Simulation summary

* ZrCu2Zn9 (P6/mmm): r²SCAN formation energy relative to the convex hull 65 meV per atom, atomization energy per atom 2.36 eV per atom, DOS at the Fermi level 0.26 per eV per atom, bare Sommerfeld coefficient 7.4 mJ/(mol K²), mass density 7.79 g/cm3
* Au5Zn5Al2 (R-3m, #166): r²SCAN formation energy relative to the convex hull 84 meV per atom, atomization energy per atom 2.85 eV per atom, DOS at the Fermi level 0.23 per eV per atom, bare Sommerfeld coefficient 6.5 mJ/(mol K²), mass density 11.48 g/cm3, formation energy with SOC -0.231 eV per atom
* Au4Zn4Sn (I4/m, #87): r²SCAN formation energy relative to the convex hull 124 meV per atom, atomization energy per atom 2.62 eV per atom, DOS at the Fermi level 0.30 per eV per atom, bare Sommerfeld coefficient 6.30 mJ/(mol K²), mass density 12.3 g/cm3, formation energy with SOC -0.083 eV per atom
* La4YMg (P4/mmm, #123): r²SCAN formation energy relative to the convex hull 25 meV per atom, atomization energy per atom 3.62 eV per atom, DOS at the Fermi level 0.89 per eV per atom, bare Sommerfeld coefficient 12.54 mJ/(mol K²), mass density 5.24 g/cm3
* Zr3Ni2PdZn3 (P-62m, #189): r²SCAN formation energy relative to the convex hull 0.0 meV per atom, atomization energy per atom 4.38 eV per atom, DOS at the Fermi level 0.64 per eV per atom, bare Sommerfeld coefficient 13.50 mJ/(mol K²), mass density 7.99 g/cm3
* Y2Ni4RhGa3 (P-4m2, #115): r²SCAN formation energy relative to the convex hull 87 meV per atom, atomization energy per atom 4.64 eV per atom, DOS at the Fermi level 0.63 per eV per atom, bare Sommerfeld coefficient 15.0 mJ/(mol K²), mass density 7.65 g/cm3
* VIr6Al5 (Immm, #71): r²SCAN formation energy relative to the convex hull 35 meV per atom, atomization energy per atom 6.38 eV per atom, DOS at the Fermi level 0.16 per eV per atom, bare Sommerfeld coefficient 4.6 mJ/(mol K²), mass density 13.66 g/cm3, formation energy with SOC -0.905 eV per atom
* Hf4C2SbS (P-6m2, #187): r²SCAN formation energy relative to the convex hull 20 meV per atom, atomization energy per atom 6.93 eV per atom, DOS at the Fermi level 0.32 per eV per atom, bare Sommerfeld coefficient 6.00 mJ/(mol K²), mass density 11.52 g/cm3, formation energy with SOC -1.156 eV per atom
* CaCu6Au6 (Immm, #71): r²SCAN formation energy relative to the convex hull 3 meV per atom, atomization energy per atom 3.76 eV per atom, DOS at the Fermi level 0.28 per eV per atom, bare Sommerfeld coefficient 8.6 mJ/(mol K²), mass density 13.14 g/cm3, formation energy with SOC -0.227 eV per atom
* Pt8Cu2Al (C2/m): r²SCAN formation energy relative to the convex hull 46 meV per atom, atomization energy per atom 5.48 eV per atom, DOS at the Fermi level 0.67 per eV per atom, bare Sommerfeld coefficient 17.4 mJ/(mol K²), mass density 17.84 g/cm3, formation energy with SOC -0.299 eV per atom
* Sc4CoPt2Zn (R-3m, #166): r²SCAN formation energy relative to the convex hull 5 meV per atom, atomization energy per atom 5.08 eV per atom, DOS at the Fermi level 0.41 per eV per atom, bare Sommerfeld coefficient 7.68 mJ/(mol K²), mass density 8.29 g/cm3, formation energy with SOC -0.865 eV per atom
* Yb3Cu3(TeO3)4Cl6 (P2/c, #13): r2SCAN+rVV10 formation energy relative to the convex hull 0.0 meV per atom, atomization energy per atom 4.30 eV per atom, DOS at the Fermi level 0.32 per eV per atom, bare Sommerfeld coefficient 21.0 mJ/(mol K²), mass density 5.84 g/cm3
* ZnGa8Al6 (P-3): r²SCAN formation energy relative to the convex hull 126 meV per atom, atomization energy per atom 2.92 eV per atom, DOS at the Fermi level 0.30 per eV per atom, bare Sommerfeld coefficient 10.5 mJ/(mol K²), mass density 4.82 g/cm3
* PrRh6Ge4 (P-6m2, #187): r²SCAN formation energy relative to the convex hull 0.0 meV per atom, DOS at the Fermi level 0.35 per eV per atom, bare Sommerfeld coefficient 9.1 mJ/(mol K²), mass density 10.12 g/cm3
* Cu2ZnAlTe4 (I-42m): r2SCAN+rVV10 formation energy relative to the convex hull 14 meV per atom, atomization energy per atom 3.30 eV per atom, DOS at the Fermi level 0.51 per eV per atom, bare Sommerfeld coefficient 9.60 mJ/(mol K²), mass density 5.68 g/cm3, formation energy with SOC -0.330 eV per atom
* YFe6Ge6 (Immm): r²SCAN formation energy relative to the convex hull 4 meV per atom, atomization energy per atom 4.47 eV per atom, DOS at the Fermi level 0.37 per eV per atom, bare Sommerfeld coefficient 11.4 mJ/(mol K²), mass density 7.70 g/cm3
* Cs3Be2F8 (R-3m, #166): r²SCAN formation energy relative to the convex hull 48 meV per atom, atomization energy per atom 4.32 eV per atom, DOS at the Fermi level 0.97 per eV per atom, bare Sommerfeld coefficient 29.8 mJ/(mol K²), mass density 3.98 g/cm3
* Ca2Zn5In (Cmcm, #63): r²SCAN formation energy relative to the convex hull 37 meV per atom, atomization energy per atom 2.05 eV per atom, DOS at the Fermi level 0.50 per eV per atom, bare Sommerfeld coefficient 9.36 mJ/(mol K²), mass density 5.28 g/cm3
* LaZrSb3 (Pbcm, #57): r2SCAN+rVV10 formation energy relative to the convex hull 76 meV per atom, atomization energy per atom 4.66 eV per atom, DOS at the Fermi level 0.42 per eV per atom, bare Sommerfeld coefficient 4.95 mJ/(mol K²), mass density 7.01 g/cm3, formation energy with SOC -0.941 eV per atom
* MgHfTa (Cmme, #67): r²SCAN formation energy relative to the convex hull 93 meV per atom, atomization energy per atom 5.26 eV per atom, DOS at the Fermi level 0.89 per eV per atom, bare Sommerfeld coefficient 6.30 mJ/(mol K²), mass density 10.34 g/cm3, formation energy with SOC 0.084 eV per atom
* Y3Pt4 (R-3, #148): r²SCAN formation energy relative to the convex hull 0.0 meV per atom, atomization energy per atom 6.31 eV per atom, DOS at the Fermi level 0.35 per eV per atom, bare Sommerfeld coefficient 5.74 mJ/(mol K²), mass density 12.11 g/cm3, formation energy with SOC -1.244 eV per atom
* MgMn4P2 (Cmmm, #65): r²SCAN formation energy relative to the convex hull 175 meV per atom, atomization energy per atom 3.39 eV per atom, DOS at the Fermi level 0.28 per eV per atom, bare Sommerfeld coefficient 4.69 mJ/(mol K²), mass density 4.88 g/cm3
* ZrAuZn (P6_3/mmc, #194): r²SCAN formation energy relative to the convex hull 0.0 meV per atom, atomization energy per atom 4.06 eV per atom, DOS at the Fermi level 0.46 per eV per atom, bare Sommerfeld coefficient 3.21 mJ/(mol K²), mass density 11.17 g/cm3, formation energy with SOC -0.566 eV per atom
* Sc2Ti4N3S3 (C2/c, #15): r²SCAN formation energy relative to the convex hull 111 meV per atom, atomization energy per atom 6.04 eV per atom, DOS at the Fermi level 0.43 per eV per atom, bare Sommerfeld coefficient 12.1 mJ/(mol K²), mass density 4.53 g/cm3
* TiRhIrSn (I-4m2, #119): r²SCAN formation energy relative to the convex hull 16 meV per atom, atomization energy per atom 5.85 eV per atom, DOS at the Fermi level 0.20 per eV per atom, bare Sommerfeld coefficient 1.84 mJ/(mol K²), mass density 12.27 g/cm3, formation energy with SOC -0.715 eV per atom
* Nb3Ag2 (I4/mmm, #139): r²SCAN formation energy relative to the convex hull 112 meV per atom, atomization energy per atom 4.90 eV per atom, DOS at the Fermi level 0.67 per eV per atom, bare Sommerfeld coefficient 7.85 mJ/(mol K²), mass density 9.29 g/cm3
* LaNiPdSb2 (P4/nmm, #129): r²SCAN formation energy relative to the convex hull 61 meV per atom, atomization energy per atom 4.37 eV per atom, DOS at the Fermi level 0.45 per eV per atom, bare Sommerfeld coefficient 5.25 mJ/(mol K²), mass density 8.36 g/cm3, formation energy with SOC -0.815 eV per atom
* Hf3PtAl3Si2 (P-62m): r²SCAN formation energy relative to the convex hull 98 meV per atom, atomization energy per atom 5.74 eV per atom, DOS at the Fermi level 0.71 per eV per atom, bare Sommerfeld coefficient 14.94 mJ/(mol K²), mass density 9.62 g/cm3, formation energy with SOC -0.756 eV per atom
* Ca4Zn2In (R-3m, #166): r²SCAN formation energy relative to the convex hull 94 meV per atom, atomization energy per atom 2.22 eV per atom, DOS at the Fermi level 0.70 per eV per atom, bare Sommerfeld coefficient 11.55 mJ/(mol K²), mass density 3.34 g/cm3
* Nb3MoIr4 (Pmmm, #47): r²SCAN formation energy relative to the convex hull 5 meV per atom, atomization energy per atom 7.21 eV per atom, DOS at the Fermi level 0.71 per eV per atom, bare Sommerfeld coefficient 13.44 mJ/(mol K²), mass density 15.23 g/cm3, formation energy with SOC -0.533 eV per atom
* Zr2VPd4As4 (Pm, #6): r²SCAN formation energy relative to the convex hull 29 meV per atom, atomization energy per atom 4.76 eV per atom, DOS at the Fermi level 0.33 per eV per atom, bare Sommerfeld coefficient 8.6 mJ/(mol K²), mass density 8.26 g/cm3
* Sr2Cu5Zn5 (Pmmm, #47): r²SCAN formation energy relative to the convex hull 24 meV per atom, atomization energy per atom 2.70 eV per atom, DOS at the Fermi level 0.42 per eV per atom, bare Sommerfeld coefficient 11.8 mJ/(mol K²), mass density 6.70 g/cm3